According to r2SCAN, monoclinic intermetallic Y2Cu3Zn2 (No. 12) has a reflectance (450 nm) of 50 %, a reflectance (550 nm) of 57 %, a reflectance (633 nm) of 61 % and a reflectance (650 nm) of 62 %.
At the r2SCAN level, Ca8Al (I4/mmm) shows a reflectance (450 nm) of 54 %, a reflectance (550 nm) of 71 %, a reflectance (633 nm) of 73 % and a reflectance (650 nm) of 74 %.
At the r2SCAN level, cubic intermetallic La6Pd13Cd4 (No. 229) shows a reflectance (450 nm) of 47 %, a reflectance (550 nm) of 51 %, a reflectance (633 nm) of 50 % and a reflectance (650 nm) of 51 %.
According to r2SCAN, tetragonal intermetallic Sc5PdZn4 (No. 123) has a reflectance (450 nm) of 42 %, a reflectance (550 nm) of 46 %, a reflectance (633 nm) of 49 % and a reflectance (650 nm) of 49 %.
According to r2SCAN, hexagonal GaNb4C2N (No. 187) has a reflectance (450 nm) of 49 %, a reflectance (550 nm) of 51 %, a reflectance (633 nm) of 50 % and a reflectance (650 nm) of 50 %.
According to r2SCAN, Sc2Ru3Si (P63/mmc) has a reflectance (450 nm) of 59 %, a reflectance (550 nm) of 60 %, a reflectance (633 nm) of 59 % and a reflectance (650 nm) of 59 %.
According to r2SCAN, La2Mg15Zn2 (R-3m) has a reflectance (450 nm) of 68 %, a reflectance (550 nm) of 70 %, a reflectance (633 nm) of 75 % and a reflectance (650 nm) of 75 %.
According to r2SCAN, hexagonal titanium tin boride Ti5Sn3B (No. 193) has a reflectance (450 nm) of 46 %, a reflectance (550 nm) of 50 %, a reflectance (633 nm) of 55 % and a reflectance (650 nm) of 56 %.